Calculated properties

Q: What does DFT (r2SCAN) give for PdAs4 (P21/c)?
A: The L* is 71, the CIE 1976 a* coordinate is -1, the CIE 1976 b* coordinate is -2 and the metric chroma C*$_{ab}$ is 2.